Calculated properties

Re3Nb2Ta (P-3m1, #164) was studied in RPBE, where its RPBE ΔE_ads(*O) equals -1.87 eV.